Formula; Symmetry; Method; Result
InGa2N2As; No. 156; DFT (PBEsol); "volume of the conventional unit cell (6 atoms) 96.89 Å³; volume per atom 16.15 Å³"
Ru2Ga2Ge; P-3m1; MACE-MPA-0 (machine-learned potential); "volume of the conventional unit cell (Z = 1) 80.49 Å³; volume per atom 16.10 Å³"